{"formula": "Ba3MoO6", "sg": "C2/m, No. 12", "xc": "r2SCAN+D3(BJ)", "unit cell volume [Å³]": 333.9, "number of formula units Z": 2, "volume per atom [Å³]": 16.70}
{"formula": "Ba3Rh(CN)3", "sg": "P63/m, No. 176", "xc": "r2SCAN", "conventional cell volume (20 atoms) [Å³]": 433.0, "volume per atom [Å³]": 21.65}
{"formula": "LaYMg5Cd", "sg": "P4/mmm, No. 123", "xc": "HSE06", "volume of the conventional unit cell [Å³]": 198.8, "number of atoms in the cell": 8}
{"formula": "Ga2Se2Te", "sg": "I41md, No. 109", "xc": "PBEsol", "cell volume [Å³]": 566.3, "number of formula units Z": 4, "volume per atom [Å³]": 28.32}
{"formula": "Nb3Mn3C", "sg": "I41md, No. 109", "xc": "r2SCAN", "volume of the conventional unit cell (56 atoms) [Å³]": 801.9}
{"formula": "Ni4Co8PdPt3", "sg": "P3m1", "xc": "EAM (force field)", "unit cell volume (16 atoms) [Å³]": 192.8}
{"formula": "ZrV2Nb3", "sg": "Imm2, No. 44", "xc": "r2SCAN", "cell volume V [Å³]": 416.8, "number of formula units Z": 4}
{"formula": "Zn3BiI3", "sg": "Pm, No. 6", "xc": "PBEsol", "cell volume V (Z = 1) [Å³]": 241.9}
{"formula": "Pb2SiGe3", "sg": "Imm2", "xc": "PBEsol", "unit cell volume [Å³]": 333.7, "number of formula units Z": 2}
{"formula": "Ca2Pt3As", "sg": "R-3m, No. 166", "xc": "r2SCAN", "cell volume (hexagonal axes, Z = 3) [Å³]": 334.8, "volume per atom [Å³]": 18.60}
{"formula": "Pd2AgSn2", "sg": "P-3m1", "xc": "HSE06", "conventional cell volume (Z = 1) [Å³]": 98.83}
{"formula": "Al5Sb3Te3", "sg": "Pmm2", "xc": "PBEsol", "volume of the unit cell (Z = 1) [Å³]": 334.2, "volume per atom [Å³]": 30.39}